r2SCAN meta-GGA gives A15 V3Si in Pm-3n a volume of the unit cell (8 atoms) of 102.4 Å³.
r2SCAN meta-GGA predicts that AlCNb$_2$ MAX phase in P6$_3$/mmc, #194 has a volume of the unit cell (8 atoms) of 116.2 Å³.
PET-OMat-S (machine-learned potential) gives Au$_2$Na$_4$PSb in Amm2, #38 a volume of the unit cell of 389.6 Å³ and a number of formula units Z of 2.
WC predicts that B$_2$GeP$_2$Si$_3$ in C2, #5 has a volume of the unit cell of 248.7 Å³ and a number of formula units Z of 2.
r2SCAN meta-GGA gives Sc2GaN3 in P2/m a volume of the unit cell (12 atoms) of 138.2 Å³ and a volume per atom of 11.52 Å³.
rev-vdW-DF2 gives CsLaO$_{12}$P$_4$ in P2$_1$, #4 a volume of the unit cell of 591.5 Å³, a number of formula units Z of 2 and a volume per atom of 16.43 Å³.
HSE06+D3(BJ) predicts that CuC2N3 in Cmcm has a volume of the unit cell (24 atoms) of 326.3 Å³.
WC predicts that beta-brass (CuZn) has a volume of the unit cell (Z = 1) of 24.78 Å³.
SevenNet-0 (machine-learned potential) predicts that Ge$_7$Si in P$\bar{4}$m2, #115 has a volume of the unit cell of 185.5 Å³, a number of formula units Z of 1 and a volume per atom of 23.19 Å³.
r2SCAN meta-GGA predicts that Ba4PaRu3O12 in Cm has a volume of the unit cell (40 atoms) of 588.0 Å³.
r²SCAN+D3(BJ) predicts that IPTe in P3m1, #156 has a volume of the unit cell of 89.10 Å³ and a number of formula units Z of 1.
HSE06+D3 gives Al$_2$CdPoTe$_3$ in P3m1, #156 a volume of the unit cell (7 atoms) of 215.0 Å³.
DFT (PBEsol) predicts that Hf2MoPd in Fm-3m has a volume of the unit cell of 278.9 Å³, a number of formula units Z of 4 and a volume per atom of 17.43 Å³.
r2SCAN meta-GGA gives AlBa$_2$MnN$_3$ in C2/c, #15 a volume of the unit cell of 1041 Å³, a number of atoms in the cell of 56 and a volume per atom of 18.59 Å³.
MACE-MPA-0 (machine-learned potential) predicts that Ag$_3$Al$_4$Mg$_2$Pd in P1, #1 (remark: doubtful) has a volume of the unit cell (Z = 1) of 174.7 Å³.
r²SCAN+rVV10 gives Rb3Zr2Cl9 in P63/mmc a volume of the unit cell (Z = 2) of 783.2 Å³.
r²SCAN+rVV10 predicts that Ge$_3$InNi$_4$ in Im$\bar{3}$m, #229 has a volume of the unit cell of 210.0 Å³ and a number of formula units Z of 2.
r2SCAN meta-GGA gives Au$_6$MgPd in Fm$\bar{3}$m, #225 a volume of the unit cell (Z = 4) of 546.9 Å³.
r2SCAN meta-GGA predicts that Ga$_3$Ge$_5$Zn$_2$ in P$\bar{3}$m1, #164 has a volume of the unit cell of 1636 Å³ and a number of formula units Z of 8.
r2SCAN meta-GGA predicts that Cu$_4$InPd$_7$ in P$\bar{1}$, #2 has a volume of the unit cell (12 atoms) of 171.2 Å³.
r²SCAN+rVV10 predicts that CoFe$_6$Mn in I4/mmm, #139 (remark: doubtful) has a volume of the unit cell of 188.8 Å³, a number of atoms in the cell of 16 and a volume per atom of 11.80 Å³.
DFT (PBEsol) gives MgNa$_2$S$_3$SeZr in P1, #1 a volume of the unit cell of 327.6 Å³ and a number of atoms in the cell of 16.
PET-OMat-S (machine-learned potential) gives BeHg2S3 in Cmc21 a volume of the unit cell of 524.2 Å³ and a number of atoms in the cell of 24.
DFT (PBEsol) predicts that FeGa2Se4 in P-42m (remark: not the ground state) has a volume of the unit cell of 163.2 Å³, a number of formula units Z of 1 and a volume per atom of 23.31 Å³.
DFT (PBEsol) predicts that K2CrF4 in Fmmm (remark: not the ground state) has a volume of the unit cell (Z = 4) of 453.2 Å³ and a volume per atom of 16.19 Å³.
r²SCAN+rVV10 predicts that Ba6N3Br2Cl in P-3m1 has a volume of the unit cell (Z = 1) of 339.4 Å³ and a volume per atom of 28.28 Å³.
r²SCAN+rVV10 gives Sr2AlO3H in I4mm a volume of the unit cell of 179.1 Å³, a number of atoms in the cell of 14 and a volume per atom of 12.80 Å³.
r2SCAN meta-GGA gives In2H2I3Br in Fmm2 a volume of the unit cell of 1033 Å³ and a number of atoms in the cell of 32.
r2SCAN meta-GGA predicts that AlNiRuTi in P4mm, #99 has a volume of the unit cell (Z = 1) of 53.26 Å³.
r2SCAN meta-GGA predicts that alpha-As$_3$V$_4$ has a volume of the unit cell (56 atoms) of 859.6 Å³ and a volume per atom of 15.35 Å³.
DFT (PBEsol) predicts that As$_2$Ga$_4$InSb$_3$ in R3m, #160 has a volume of the unit cell (hexagonal axes, 30 atoms) of 818.3 Å³.
rSCAN predicts that GeO$_8$Si$_2$Sn in Immm, #71 has a volume of the unit cell of 221.0 Å³, a number of formula units Z of 2 and a volume per atom of 9.210 Å³.